Calculated properties

## Ti₆Ir₇Ga₁₆ (Fm3̄m)
r2SCAN results
states at the Fermi level: 0.41 per eV per atom

## Sr₃Ca₂Si₂N₆ (C2/c)
r2SCAN+SOC results
valence spin splitting: 0.00 meV
valence spin splitting coefficient α: 0.00 eV Å
conduction spin splitting: 0.00 meV
conduction spin splitting coefficient α: 0.00 eV Å

## Ta₃MoN₂ (P3m1), biaxial ε∥ = +1.5%, (0001) plane
optB88-vdW results
density of states within about 0.2 eV of the Fermi level: 0.531 states/eV per atom

## amorphous Co72P15Ta13
r2SCAN results
remark: a learned potential made the glass
density: 10.016 g/cm³
mean coordination: 12.08
mean bond length: 2.543 Å
formation energy: -0.119 eV/atom

## NaBOB (Cmcm), (101) face, outermost layer 2 O, subsurface 2 O and 2 C, from the bulk band edges
r2SCAN results
surface electron affinity: 4.1 eV

## film of NiB(110) on BaO(100)
r2SCAN+rVV10 results
remark: this method failed a lab check: work of separation
work of separation: 1.58 J/m²

## C₆H₁₀S₂ (P2₁/c)
r2SCAN+rVV10 shifted to the HSE06 gap results
refractive index at long wavelengths: 1.77
electronic permittivity: 3.15
refractive index at 589 nm: 1.81
birefringence at long wavelengths: 0.156
birefringence at 589 nm: 0.176
Abbe number: 28

## LiBaNpO₅ (C2/c)
r2SCAN results
energy above hull: 49 meV/atom
cohesive energy: 5.59 eV/atom
density: 5.95 g/cm³
formation energy with spin-orbit coupling: -2.871 eV/atom

## HfWSi (P6̄2m)
r2SCAN results
formation energy: -0.5 eV per atom

## tantalum disilicide (Cmcm)
CHGNet 0.3.0 (machine-learned potential) results
remark: without LO-TO splitting
highest zone-center phonon: 394 cm⁻¹

## Sr2NbO4 (I4/mmm)
r2SCAN results
interband ε2 (3 eV): 0.24
interband ε2 (5 eV): 3.9

## C54 titanium disilicide (Fddd), +1.2% uniaxial strain parallel to [100]
r2SCAN results
lowest optical phonon at the zone centre (negative if imaginary): 190.4 cm⁻¹

## AgAu2PSe4 (I222), at 1.5 GPa
PET-OMat-S (machine-learned potential) results
lowest optical phonon at the zone centre (negative if imaginary): -39.99 cm⁻¹

## NbSnS2Se2 (P-3m1), Fe substituting for Sn, 1 in 4
HSEsol results
remark: doubtful
net spin moment of the cell: 0.197 μB

## MgIn8Ga2 (Cmmm)
r2SCAN results
unscreened plasma energy of free electrons: 7.37 eV
least unscreened plasma energy over polarisations: 7.01 eV
lowest plasmon: 11.47 eV
plasmonic quality −ε1/ε2 at 633 nm: 2.4
sunlight absorbed by an opaque piece: 11 %
daylight through a 10 nm film: 14 %

## Mg5Rh6In (Immm)
r2SCAN results
states at the Fermi level: 0.42 per eV per atom